Simulation summary

crystal; space group; system; method; remark; result
tetragonal VTiO4; I41md; uniaxial [100] strain of -1%; MACE-MPA-0 (machine-learned potential); -; V/N 10 Å³/atom
cubic InCuPdTi; F-43m; -; GGA-PBEsol; without LO-TO splitting; highest Γ-point phonon frequency 203 cm-1
Hf0.75Zr0.25Se3; P21/m; random solid solution; HSE; -; computed bandgap 1.0 eV
a-La-Ti-Si-O (cation ratio La:Ti:Si = 39:37:24); -; -; r2SCAN+rVV10; a learned potential made the glass; "⟨Z*⟩ of La 4.23 e; ⟨Z*⟩ of O -2.29 e; ⟨Z*⟩ of Si 3.40 e; ⟨Z*⟩ of Ti 4.49 e"
trigonal AlInSe2S; P3m1; -; r2SCAN+rVV10; -; "theoretical density 4.59 g/cm^3; signed distance to the hull of all other phases (positive above) 72 meV/atom; cohesive energy (E_coh) 3.83 eV/atom"
monoclinic Rb2NaN; C2; -; WC; -; lowest q = 0 optical phonon frequency ν_opt (minus sign if imaginary) 55.41 cm-1
orthorhombic InFe2La2; Immm; -; r²SCAN; -; ρλ along the worst axis 43.5 ×10⁻¹⁶ Ω m²
tetragonal RuBaK2O4; I-4m2; -; r²SCAN; -; "electron occupation of the 3p subshell per potassium atom 5.9; centre of gravity of the occupied K 3p states with respect to the top of the valence band -13.14 eV; electron occupation of the 5p subshell per barium atom 5.9; centre of gravity of the occupied Ba 5p states with respect to the top of the valence band -12.11 eV; electron occupation of the 4d subshell per ruthenium atom 5.9; centre of gravity of the occupied Ru 4d states with respect to the top of the valence band -3.30 eV"
Li3YbSb2; P-3m1; -; r²SCAN; -; computed band gap with SOC 0.00 eV
monoclinic TaFeLi4O6; C2; -; r2SCAN+U shifted to the HSE06 gap; -; "long-wavelength refractive index 1.97; high-frequency dielectric constant 3.90; real part of the complex refractive index at 589 nm 2.02; long-wavelength birefringence 0.093; birefringence (λ = 589 nm) 0.106; Abbe value 28"
trigonal VK2S2F; P-3m1; -; r2SCAN+rVV10; -; V/N 20 Å³/atom
silver tetrafluoroaurate (112)/KErTe2(0001); -; -; r2SCAN+rVV10; -; "W_sep 0.63 J/m²; shortest interatomic distance across the interface 2.50 angstrom; interfacial dipole 4.53 eV"